Computed values

LaH2 deposited on InAlAs2(110) by r²SCAN → interfacial energy -0.60 J/m²
NiSi2 deposited on ZnTe(110) by r²SCAN → interfacial energy 1.14 J/m²
Pt2Ga3 on 4H-SiC(0001) by r²SCAN → interfacial energy 1.39 J/m²
Ni2Ga3 deposited on InGaAs2(001) by r²SCAN → interfacial energy 1.29 J/m²
Pd5In3 deposited on InP(001) by r²SCAN → interfacial energy 0.75 J/m²
AuAl2 deposited on H-terminated diamond(110) by r²SCAN → interfacial energy 0.44 J/m²
NiSi2 deposited on InAs(110) by r²SCAN → interfacial energy 1.02 J/m²
VPd3 on AlGaSb2(001) by r²SCAN → interfacial energy -0.22 J/m²
ZrRu on CdTe(001) by r²SCAN → interfacial energy 0.66 J/m²
CoPt3 on ZnO(000-1) by r²SCAN → interfacial energy 1.67 J/m²
Au5Sn deposited on AlN(000-1) by r²SCAN → interfacial energy 1.38 J/m²
Hf5Ge3 deposited on SiGe(110) by r²SCAN → interfacial energy 0.785 J/m²